DFT results

Crystal  Symmetry  Case  Theory  Remark  Result
BaGe4O9 (barium tetragermanate)  P321  (10-11) slab, terminated by half a plane of O, with Ge beneath, from the bulk band edges  r2SCAN meta-GGA  -  E_vac − E_CBM 3.96 eV
Hf4CuSi4 contact to SiGe (110)  -  -  r2SCAN with HSE06 band edges  this method failed its lab check  Schottky barrier to the conduction band 0.47 eV; Schottky barrier to the valence band 0.56 eV